C15 PuPt2
functional: r2SCAN meta-GGA
volume-normalized absorption cross section of a small nanosphere in water (400–700 nm): 12 μm²/μm³
volume-normalized absorption cross section of a small nanosphere in water (700–1350 nm): 4.3 μm²/μm³

hexagonal Nb4AuInC2 [P-6m2, No. 187]
functional: r2SCAN meta-GGA
volume-normalized absorption cross section of a small nanosphere in water (400–700 nm): 12 μm²/μm³
volume-normalized absorption cross section of a small nanosphere in water (700–1350 nm): 4.3 μm²/μm³

tetragonal BaSrAl [I4mm, No. 107]
functional: r2SCAN meta-GGA
volume-normalized absorption cross section of a small nanosphere in water (400–700 nm): 36 μm²/μm³
volume-normalized absorption cross section of a small nanosphere in water (700–1350 nm): 8.3 μm²/μm³

cubic CaLaZnGe [F-43m, No. 216]
functional: r2SCAN meta-GGA
volume-normalized absorption cross section of a small nanosphere in water (400–700 nm): 13 μm²/μm³
volume-normalized absorption cross section of a small nanosphere in water (700–1350 nm): 7.8 μm²/μm³

tetragonal HfZr2Al [P4/mmm, No. 123]
functional: r2SCAN meta-GGA
volume-normalized absorption cross section of a small nanosphere in water (400–700 nm): 13 μm²/μm³
volume-normalized absorption cross section of a small nanosphere in water (700–1350 nm): 4.2 μm²/μm³

rhombohedral Ba3RhPt6B2 [R-3m, No. 166]
functional: r2SCAN meta-GGA
volume-normalized absorption cross section of a small nanosphere in water (400–700 nm): 18 μm²/μm³
volume-normalized absorption cross section of a small nanosphere in water (700–1350 nm): 5.0 μm²/μm³

orthorhombic BaAg6In6 [Immm, No. 71]
functional: r2SCAN meta-GGA
volume-normalized absorption cross section of a small nanosphere in water (400–700 nm): 14 μm²/μm³
volume-normalized absorption cross section of a small nanosphere in water (700–1350 nm): 2.9 μm²/μm³

hexagonal Ru3Rh [P-6m2, No. 187]
functional: r2SCAN meta-GGA
volume-normalized absorption cross section of a small nanosphere in water (400–700 nm): 5.5 μm²/μm³
volume-normalized absorption cross section of a small nanosphere in water (700–1350 nm): 2.5 μm²/μm³

tetragonal ThMn2Si2 [I4/mmm, No. 139]
functional: r2SCAN meta-GGA
volume-normalized absorption cross section of a small nanosphere in water (400–700 nm): 14 μm²/μm³
volume-normalized absorption cross section of a small nanosphere in water (700–1350 nm): 4.4 μm²/μm³

tetragonal IrPt3Zn4 [P4/mmm, No. 123]
functional: r2SCAN meta-GGA
volume-normalized absorption cross section of a small nanosphere in water (400–700 nm): 20 μm²/μm³
volume-normalized absorption cross section of a small nanosphere in water (700–1350 nm): 5.2 μm²/μm³

hexagonal TaRu7 [P-6m2, No. 187]
functional: r2SCAN meta-GGA
volume-normalized absorption cross section of a small nanosphere in water (400–700 nm): 7.6 μm²/μm³
volume-normalized absorption cross section of a small nanosphere in water (700–1350 nm): 2.6 μm²/μm³

tetragonal Sr2Pt4AlGe3 [P-4m2, No. 115]
functional: r2SCAN meta-GGA
volume-normalized absorption cross section of a small nanosphere in water (400–700 nm): 29 μm²/μm³
volume-normalized absorption cross section of a small nanosphere in water (700–1350 nm): 6.0 μm²/μm³

rhombohedral Ca3Y3ScS8 [R-3m, No. 166]
functional: r2SCAN meta-GGA
volume-normalized absorption cross section of a small nanosphere in water (400–700 nm): 2.7 μm²/μm³
volume-normalized absorption cross section of a small nanosphere in water (700–1350 nm): 26 μm²/μm³

tetragonal VCo3Ni4 [I4/mmm, No. 139]
functional: r2SCAN meta-GGA
volume-normalized absorption cross section of a small nanosphere in water (400–700 nm): 8.3 μm²/μm³
volume-normalized absorption cross section of a small nanosphere in water (700–1350 nm): 2.3 μm²/μm³

tetragonal Mn2RhAuN [P4/mmm, No. 123]
functional: r2SCAN meta-GGA
volume-normalized absorption cross section of a small nanosphere in water (400–700 nm): 14 μm²/μm³
volume-normalized absorption cross section of a small nanosphere in water (700–1350 nm): 4.4 μm²/μm³

orthorhombic CaMg2PtAl3Ge2 [Amm2, No. 38]
functional: r2SCAN meta-GGA
volume-normalized absorption cross section of a small nanosphere in water (400–700 nm): 10 μm²/μm³
volume-normalized absorption cross section of a small nanosphere in water (700–1350 nm): 4.3 μm²/μm³

Y2AuZn2 [C2/m]
functional: r2SCAN meta-GGA
volume-normalized absorption cross section of a small nanosphere in water (400–700 nm): 29 μm²/μm³
volume-normalized absorption cross section of a small nanosphere in water (700–1350 nm): 5.0 μm²/μm³

tetragonal Sr4LaIn5 [P4/mmm, No. 123]
functional: r2SCAN meta-GGA
volume-normalized absorption cross section of a small nanosphere in water (400–700 nm): 26 μm²/μm³
volume-normalized absorption cross section of a small nanosphere in water (700–1350 nm): 6.4 μm²/μm³

cubic Mg6Sb2N [Fm-3m, No. 225]
functional: r2SCAN meta-GGA
volume-normalized absorption cross section of a small nanosphere in water (400–700 nm): 10 μm²/μm³
volume-normalized absorption cross section of a small nanosphere in water (700–1350 nm): 6.8 μm²/μm³

monoclinic Zr4NiSi4 [C2/m, No. 12]
functional: r2SCAN meta-GGA
volume-normalized absorption cross section of a small nanosphere in water (400–700 nm): 14 μm²/μm³
volume-normalized absorption cross section of a small nanosphere in water (700–1350 nm): 5.1 μm²/μm³

Cr23C6 [Fm-3m]
functional: r2SCAN meta-GGA
volume-normalized absorption cross section of a small nanosphere in water (400–700 nm): 8.7 μm²/μm³
volume-normalized absorption cross section of a small nanosphere in water (700–1350 nm): 3.3 μm²/μm³

tetragonal Y2Pt3AuGe4 [P-4m2, No. 115]
functional: r2SCAN meta-GGA
volume-normalized absorption cross section of a small nanosphere in water (400–700 nm): 19 μm²/μm³
volume-normalized absorption cross section of a small nanosphere in water (700–1350 nm): 7.0 μm²/μm³

rhombohedral Ca8LaPd6 [R-3, No. 148]
functional: r2SCAN meta-GGA
volume-normalized absorption cross section of a small nanosphere in water (400–700 nm): 33 μm²/μm³
volume-normalized absorption cross section of a small nanosphere in water (700–1350 nm): 7.0 μm²/μm³

tetragonal SrPdAgSb2 [I-4m2, No. 119]
functional: r²SCAN+rVV10
volume-normalized absorption cross section of a small nanosphere in water (400–700 nm): 16 μm²/μm³
volume-normalized absorption cross section of a small nanosphere in water (700–1350 nm): 9.2 μm²/μm³